At the r2SCAN shifted to the HSE06 gap level, orthorhombic Rb3(O2)F2 [No. 71] shows an energy at which direct absorption first reaches 1 per micrometre of 5.63 eV, a calculated onset energy in excess of the band gap Eg of 2.87 eV, a direct contribution to the absorption coefficient at 589 nm of 0.00 per μm and a theoretical maximum power conversion efficiency of a 0.5 μm thick solar cell from direct absorption of 0.4 %. At the r2SCAN+rVV10 shifted to the HSE06 gap level, CH2ClF [P21] shows an energy at which direct absorption first reaches 1 per micrometre of 7.88 eV, a calculated onset energy in excess of the band gap Eg of 0.12 eV, an energy at which direct absorption first reaches 10 per micrometre of 7.99 eV, a direct contribution to the absorption coefficient at 589 nm of 0.00 per μm and a theoretical maximum power conversion efficiency of a 0.5 μm thick solar cell from direct absorption of 0.0 %. At the r2SCAN+rVV10 shifted to the HSE06 gap level, Cs5Cu3I2Cl6 [Cmcm] shows an energy at which direct absorption first reaches 1 per micrometre of 3.92 eV, a calculated onset energy in excess of the band gap Eg of 0.10 eV, an energy at which direct absorption first reaches 10 per micrometre of 4.37 eV, a direct contribution to the absorption coefficient at 589 nm of 0.00 per μm and a theoretical maximum power conversion efficiency of a 0.5 μm thick solar cell from direct absorption of 0.1 %. According to r2SCAN shifted to the HSE06 gap, Sr3CaF8 [I4/mmm] has an energy at which direct absorption first reaches 1 per micrometre of 9.20 eV, a calculated onset energy in excess of the band gap Eg of 0.15 eV, an energy at which direct absorption first reaches 10 per micrometre of 9.75 eV, a direct contribution to the absorption coefficient at 589 nm of 0.00 per μm and a theoretical maximum power conversion efficiency of a 0.5 μm thick solar cell from direct absorption of 0.0 %. According to r2SCAN+rVV10 shifted to the HSE06 gap, tetragonal Na4HgBr4 [No. 87] has an energy at which direct absorption first reaches 1 per micrometre of 5.03 eV, a calculated onset energy in excess of the band gap Eg of 0.09 eV, an energy at which direct absorption first reaches 10 per micrometre of 5.16 eV, a direct contribution to the absorption coefficient at 589 nm of 0.00 per μm and a theoretical maximum power conversion efficiency of a 0.5 μm thick solar cell from direct absorption of 0.0 %. At the r2SCAN+rVV10 shifted to the HSE06 gap level, C32H24Cl2Cu2N4O6 [P-1] shows an energy at which direct absorption first reaches 1 per micrometre of 3.68 eV, a calculated onset energy in excess of the band gap Eg of 0.12 eV, an energy at which direct absorption first reaches 10 per micrometre of 5.06 eV, a direct contribution to the absorption coefficient at 589 nm of 0.00 per μm and a theoretical maximum power conversion efficiency of a 0.5 μm thick solar cell from direct absorption of 0.3 %. At the r2SCAN+rVV10 shifted to the HSE06 gap level, orthorhombic C9H11ClCu2O10 [No. 63] shows an energy at which direct absorption first reaches 1 per micrometre of 4.03 eV, a calculated onset energy in excess of the band gap Eg of 0.03 eV, an energy at which direct absorption first reaches 10 per micrometre of 5.91 eV, a direct contribution to the absorption coefficient at 589 nm of 0.00 per μm and a theoretical maximum power conversion efficiency of a 0.5 μm thick solar cell from direct absorption of 0.0 %. At the r2SCAN shifted to the HSE06 gap level, orthorhombic BaGa2O4 [No. 40] shows an energy at which direct absorption first reaches 1 per micrometre of 4.89 eV, a calculated onset energy in excess of the band gap Eg of 0.08 eV, an energy at which direct absorption first reaches 10 per micrometre of 5.58 eV, a direct contribution to the absorption coefficient at 589 nm of 0.00 per μm and a theoretical maximum power conversion efficiency of a 0.5 μm thick solar cell from direct absorption of 0.0 %. According to r2SCAN+rVV10 shifted to the HSE06 gap, PbFCl-type CaBrF has an energy at which direct absorption first reaches 1 per micrometre of 6.78 eV, a calculated onset energy in excess of the band gap Eg of 0.19 eV, an energy at which direct absorption first reaches 10 per micrometre of 7.14 eV, a direct contribution to the absorption coefficient at 589 nm of 0.00 per μm and a theoretical maximum power conversion efficiency of a 0.5 μm thick solar cell from direct absorption of 0.0 %. At the r2SCAN shifted to the HSE06 gap level, tetragonal FrCuF3 [No. 140] shows an energy at which direct absorption first reaches 1 per micrometre of 5.09 eV, a calculated onset energy in excess of the band gap Eg of 0.13 eV, an energy at which direct absorption first reaches 10 per micrometre of 5.22 eV, a direct contribution to the absorption coefficient at 589 nm of 0.00 per μm and a theoretical maximum power conversion efficiency of a 0.5 μm thick solar cell from direct absorption of 0.0 %. At the r2SCAN+U shifted to the HSE06 gap level, triclinic BaNiP2O7 [No. 2] shows an energy at which direct absorption first reaches 1 per micrometre of 5.14 eV, a calculated onset energy in excess of the band gap Eg of 0.01 eV, an energy at which direct absorption first reaches 10 per micrometre of 6.49 eV, a direct contribution to the absorption coefficient at 589 nm of 0.00 per μm and a theoretical maximum power conversion efficiency of a 0.5 μm thick solar cell from direct absorption of 0.0 %. According to r2SCAN+U shifted to the HSE06 gap, monoclinic Fe3Am(BO3)4 [No. 5] has an energy at which direct absorption first reaches 1 per micrometre of 3.27 eV, a calculated onset energy in excess of the band gap Eg of 0.05 eV, an energy at which direct absorption first reaches 10 per micrometre of 4.07 eV, a direct contribution to the absorption coefficient at 589 nm of 0.00 per μm and a theoretical maximum power conversion efficiency of a 0.5 μm thick solar cell from direct absorption of 0.8 %. At the r2SCAN+rVV10 shifted to the HSE06 gap level, trigonal Hg3SiSe2F6 [No. 164] shows an energy at which direct absorption first reaches 1 per micrometre of 4.26 eV, a calculated onset energy in excess of the band gap Eg of 0.38 eV, an energy at which direct absorption first reaches 10 per micrometre of 4.37 eV, a direct contribution to the absorption coefficient at 589 nm of 0.00 per μm and a theoretical maximum power conversion efficiency of a 0.5 μm thick solar cell from direct absorption of 0.0 %. According to r2SCAN+U shifted to the HSE06 gap, monoclinic Na4AlV3O8 [No. 12] has an energy at which direct absorption first reaches 1 per micrometre of 2.88 eV, a calculated onset energy in excess of the band gap Eg of 0.24 eV, an energy at which direct absorption first reaches 10 per micrometre of 2.92 eV, a direct contribution to the absorption coefficient at 589 nm of 0.00 per μm and a theoretical maximum power conversion efficiency of a 0.5 μm thick solar cell from direct absorption of 5.2 %. At the r2SCAN shifted to the HSE06 gap level, monoclinic CuZn(SO4)2 [No. 14] shows an energy at which direct absorption first reaches 1 per micrometre of 3.96 eV, a calculated onset energy in excess of the band gap Eg of 0.04 eV, an energy at which direct absorption first reaches 10 per micrometre of 4.11 eV, a direct contribution to the absorption coefficient at 589 nm of 0.00 per μm and a theoretical maximum power conversion efficiency of a 0.5 μm thick solar cell from direct absorption of 0.0 %. At the r2SCAN shifted to the HSE06 gap level, BaZn2Sn2O7 [I4/mmm] shows an energy at which direct absorption first reaches 1 per micrometre of 3.60 eV, a calculated onset energy in excess of the band gap Eg of 0.75 eV, an energy at which direct absorption first reaches 10 per micrometre of 4.53 eV, a direct contribution to the absorption coefficient at 589 nm of 0.00 per μm and a theoretical maximum power conversion efficiency of a 0.5 μm thick solar cell from direct absorption of 0.7 %.